Fe5Zn2Al (space group I4/mmm); r2SCAN meta-GGA; unit cell volume 198.1 Å³; number of atoms in the cell 16
La₆As₃P (space group Cm, no. 8); HSE06 hybrid DFT; unit cell volume (20 atoms) 667.2 Å³; volume per atom 33.36 Å³
SrMg2InGe (space group I4mm); r2SCAN meta-GGA; volume of the conventional unit cell 764.0 Å³; number of formula units Z 6
Na₅LiCl₃Br₃ (space group P1, no. 1); PET-OMAD-S (machine-learned potential); unit cell volume 361.9 Å³; number of atoms in the cell 12